DFT results

We ran DFT-r2SCAN on Pd$_{3}$Te$_{2}$ in P$\bar{4}$2$_{1}$m and found that its unit-cell volume (10 atoms) is 223.8 Å³. We ran PBE+D3(BJ) on Sn$_{2}$Se$_{3}$Te in P$\bar{3}$m1 and found that its volume of the unit cell is 320.3 Å³ and its number of formula units Z is 2. When CdZn$_{2}$F$_{6}$ in R$\bar{3}$ is calculated with r2SCAN+rVV10, the cell volume (hexagonal axes) is 335.9 Å³ and the number of formula units Z is 3. When ordered ZnS$_{0.5}$Se$_{0.5}$ in R3m is calculated with CHGNet 0.3.0+D3(BJ) (machine-learned potential), the unit-cell volume (hexagonal axes, 12 atoms) is 252.8 Å³. When SrMgZnF6 in P312 is calculated with PET-MAD-S 1.6+D3(BJ) (machine-learned potential), the conventional cell volume (Z = 1) is 123.8 Å³. We ran DFT-PBEsol on CaPb$_{3}$ in Pm$\bar{3}$m and found that its unit-cell volume is 114.8 Å³ and its number of formula units Z is 1. We ran DFT-PBE on Ru$_{3}$O$_{4}$ in Fd$\bar{3}$m (remark: doubtful) and found that its cell volume is 649.2 Å³ and its number of formula units Z is 8. When BaSbO$_{2}$Cl in Cmcm is calculated with DFT-r2SCAN, the volume of the conventional unit cell (20 atoms) is 421.2 Å³ and the volume per atom is 21.06 Å³. When AgCuBi$_{2}$O$_{2}$Se$_{2}$ in P$\bar{4}$m2 is calculated with DFT-r2SCAN, the cell volume V is 146.1 Å³ and the number of formula units Z is 1. When alpha-quartz silica in P3$_{1}$21 is calculated with Vashishta (force field), the volume of the unit cell is 113.2 Å³ and the number of atoms in the cell is 9. We ran r2SCAN+U on Ni$_{2}$InAlO$_{5}$ in C2 and found that its volume of the conventional unit cell is 1505 Å³ and its number of formula units Z is 16. When L10 FePt in P4/mmm is calculated with WC, the conventional cell volume is 27.13 Å³, the number of formula units Z is 1 and the volume per atom is 13.56 Å³. We ran GFN1-xTB (tight binding) on NbSi$_{4}$C$_{5}$ in I$\bar{4}$m2 and found that its unit cell volume is 236.3 Å³ and its number of formula units Z is 2. When Cs$_{2}$HBO$_{2}$ in Cmc2$_{1}$ is calculated with DFT-r2SCAN, the cell volume is 485.0 Å³, the number of formula units Z is 4 and the volume per atom is 20.21 Å³. When Mg$_{6}$NiAg$_{2}$ in P$\bar{6}$2m is calculated with DFT-r2SCAN, the cell volume (9 atoms) is 166.9 Å³. We ran DFT-PBE on Ge5Si7 in Cm and found that its volume of the conventional unit cell is 531.8 Å³ and its number of formula units Z is 2. We ran vdW-DF-cx on InTaS2 in P63/mmc and found that its conventional cell volume is 163.8 Å³ and its number of atoms in the cell is 8. We ran r2SCAN+rVV10 on HgAu$_{2}$S$_{2}$ in P2$_{1}$2$_{1}$2$_{1}$ and found that its volume of the conventional unit cell (20 atoms) is 455.8 Å³ and its volume per atom is 22.79 Å³. When ZrIr$_{2}$Cu in P4/mmm is calculated with PET-OMat-S (machine-learned potential), the unit cell volume is 61.18 Å³, the number of formula units Z is 1 and the volume per atom is 15.29 Å³. When Li$_{6}$NI$_{3}$ in R$\bar{3}$ is calculated with HSE06+D3, the unit cell volume (hexagonal axes, 30 atoms) is 587.1 Å³. We ran DFT-r2SCAN on K$_{3}$Cr$_{4}$S$_{8}$ in R3m and found that its volume of the conventional unit cell (hexagonal axes, 45 atoms) is 957.6 Å³. When beta-quartz-type beryllium fluoride is calculated with DFT-PBEsol, the unit cell volume (9 atoms) is 110.6 Å³ and the volume per atom is 12.29 Å³. When Ti$_{5}$Zn$_{6}$In in Immm is calculated with DFT-r2SCAN, the unit cell volume (24 atoms) is 379.9 Å³. We ran r2SCAN+SOC on AgGa$_{2}$S$_{3}$I in Cm and found that its unit-cell volume is 346.4 Å³ and its number of atoms in the cell is 14. When Al2STe2 in Imm2 is calculated with DFT-PBEsol, the cell volume is 283.9 Å³ and the number of atoms in the cell is 10. We ran SevenNet-0 (machine-learned potential) on IrMoO$_{5}$ in Amm2 and found that its unit cell volume is 192.3 Å³, its number of formula units Z is 2 and its volume per atom is 13.74 Å³. We ran rVV10 on FeBr2 in P-3m1 and found that its cell volume is 74.85 Å³ and its number of formula units Z is 1. When Zr2Rh6B in Fm-3m is calculated with DFT-r2SCAN, the volume of the conventional unit cell (36 atoms) is 514.8 Å³. When Sc2ZrAs3 in I4/mmm is calculated with DFT-r2SCAN, the cell volume is 245.2 Å³ and the number of atoms in the cell is 12. When BeNH (beryllium imide) in P4/nmm is calculated with r2SCAN+rVV10, the unit cell volume (Z = 2) is 42.54 Å³. When zinc-blende SiGe in F-43m is calculated with GFN1-xTB (tight binding), the unit-cell volume is 185.2 Å³ and the number of formula units Z is 4. When Sc4Pd2AgIn in R-3m is calculated with DFT-PBEsol, the volume of the conventional unit cell (hexagonal axes) is 455.1 Å³ and the number of atoms in the cell is 24.